We ran HSE06 on H₂Ca₂O₃ in P-3m1 (uniaxial strain ∥ [11-20]: -1.6%) and found that its optical absorption threshold at 10 per micron is 6.698 eV, its optical reflectivity at a wavelength of 589 nm is 6.294 %, its n(589 nm) is 1.670, its optical extinction coefficient at a wavelength of 589 nm is 0.000, its n(193 nm) is 2.025 and its optical extinction coefficient at a wavelength of 193 nm is 0.077.

When wurtzite-derived beta-CuGaO₂ is calculated with CAM-B3LYP, the optical absorption threshold at 10 per micron is 4.588 eV, the optical reflectivity at a wavelength of 589 nm is 9.692 %, the n(589 nm) is 1.904, the optical extinction coefficient at a wavelength of 589 nm is 0.000, the n(193 nm) is 2.051 and the optical extinction coefficient at a wavelength of 193 nm is 0.473.

We ran rev-vdW-DF2 on GaAlSe₂ in P-6m2 ((0001)-plane biaxial strain: -3%, cell clamped out of plane) and found that its optical absorption threshold at 10 per micron is 2.737 eV, its optical reflectivity at a wavelength of 589 nm is 29.09 %, its n(589 nm) is 3.340, its optical extinction coefficient at a wavelength of 589 nm is 0.077, its n(193 nm) is 1.936 and its optical extinction coefficient at a wavelength of 193 nm is 2.565.

When PbSnO₃ in R-3 is calculated with rev-vdW-DF2, the optical absorption threshold at 10 per micron is 2.991 eV, the optical reflectivity at a wavelength of 589 nm is 18.50 %, the n(589 nm) is 2.510, the optical extinction coefficient at a wavelength of 589 nm is 0.000, the n(193 nm) is 1.727 and the optical extinction coefficient at a wavelength of 193 nm is 1.229.

When Pb₃CdSe₄ in Amm2 is calculated with M08-SO, the optical absorption threshold at 10 per micron is 3.508 eV, the optical reflectivity at a wavelength of 589 nm is 29.03 %, the n(589 nm) is 3.336, the n(193 nm) is 1.666 and the optical extinction coefficient at a wavelength of 193 nm is 2.889.

When KNaLi₂Se₂ in P4mm is calculated with LDA, the optical absorption threshold at 10 per micron is 3.177 eV, the optical reflectivity at a wavelength of 589 nm is 18.75 %, the n(589 nm) is 2.525, the optical extinction coefficient at a wavelength of 589 nm is 0.067, the n(193 nm) is 1.755 and the optical extinction coefficient at a wavelength of 193 nm is 2.009.

We ran r²SCAN on KNaCs2Se2 in P4mm and found that its optical absorption threshold at 10 per micron is 3.002 eV, its optical reflectivity at a wavelength of 589 nm is 15.00 %, its n(589 nm) is 2.264, its optical extinction coefficient at a wavelength of 589 nm is 0.015, its n(193 nm) is 1.231 and its optical extinction coefficient at a wavelength of 193 nm is 1.075.

When ε-Bi2O3 in Pccn (+1% uniaxial strain along [100]) is calculated with r²SCAN, the optical absorption threshold at 10 per micron is 3.559 eV, the optical reflectivity at a wavelength of 589 nm is 17.50 %, the n(589 nm) is 2.438, the optical extinction coefficient at a wavelength of 589 nm is 0.000, the n(193 nm) is 2.141 and the optical extinction coefficient at a wavelength of 193 nm is 1.497. As measured, unstrained Bi2O3 (α (bismite), P21/c) has a refractive index of 2.42 (at 589 nm).

We ran TM on Cd₅S₄Se in I4/m and found that its optical absorption threshold at 10 per micron is 2.634 eV, its optical reflectivity at a wavelength of 589 nm is 30.73 %, its n(589 nm) is 3.478, its optical extinction coefficient at a wavelength of 589 nm is 0.174, its n(193 nm) is 1.556 and its optical extinction coefficient at a wavelength of 193 nm is 1.867.

We ran SCAN+rVV10 on O in R-3m (P = 1.5 GPa) and found that its optical absorption threshold at 10 per micron is 6.767 eV, its optical reflectivity at a wavelength of 589 nm is 3.764 %, its n(589 nm) is 1.481, its optical extinction coefficient at a wavelength of 589 nm is 0.000, its n(193 nm) is 2.003 and its optical extinction coefficient at a wavelength of 193 nm is 0.022. As measured, O2 (solid) at ambient pressure has a refractive index of 1.25 (4 K).

When TiSn₄C₅ in P3m1 is calculated with GGA-PBEsol, the optical absorption threshold at 10 per micron is 2.059 eV, the optical reflectivity at a wavelength of 589 nm is 39.32 %, the n(589 nm) is 4.269, the optical extinction coefficient at a wavelength of 589 nm is 0.613, the n(193 nm) is 1.946 and the optical extinction coefficient at a wavelength of 193 nm is 2.274.

We ran PBE0 on LaScAl₂O₆ in P-3m1 (+1.5% strain along [11-20], no Poisson relaxation) and found that its optical absorption threshold at 10 per micron is 6.312 eV, its optical reflectivity at a wavelength of 589 nm is 9.179 %, its n(589 nm) is 1.869, its optical extinction coefficient at a wavelength of 589 nm is 0.000, its n(193 nm) is 2.333 and its optical extinction coefficient at a wavelength of 193 nm is 0.199.

When LuBiC₃N₆ in R3 is calculated with r²SCAN, the optical absorption threshold at 10 per micron is 3.268 eV, the optical reflectivity at a wavelength of 589 nm is 16.37 %, the n(589 nm) is 2.359, the optical extinction coefficient at a wavelength of 589 nm is 0.000, the n(193 nm) is 1.580 and the optical extinction coefficient at a wavelength of 193 nm is 1.048.

When Ca2CdO2I2 in C2/m is calculated with LAK, the optical absorption threshold at 10 per micron is 4.215 eV, the optical reflectivity at a wavelength of 589 nm is 13.11 %, the n(589 nm) is 2.135, the optical extinction coefficient at a wavelength of 589 nm is 0.000, the n(193 nm) is 2.493 and the optical extinction coefficient at a wavelength of 193 nm is 1.655.

When In₃GaAl₂Sb₅P in Cm is calculated with MS0, the optical absorption threshold at 10 per micron is 1.661 eV, the optical reflectivity at a wavelength of 589 nm is 42.64 %, the n(589 nm) is 4.319, the optical extinction coefficient at a wavelength of 589 nm is 1.351, the n(193 nm) is 0.831 and the optical extinction coefficient at a wavelength of 193 nm is 2.235.

We ran TPSS on zircon ScVO₄ (uniaxial strain ∥ [001]: -3.6%) and found that its optical absorption threshold at 10 per micron is 3.852 eV, its optical reflectivity at a wavelength of 589 nm is 17.72 %, its n(589 nm) is 2.454, its optical extinction coefficient at a wavelength of 589 nm is 0.000, its n(193 nm) is 2.533 and its optical extinction coefficient at a wavelength of 193 nm is 1.606.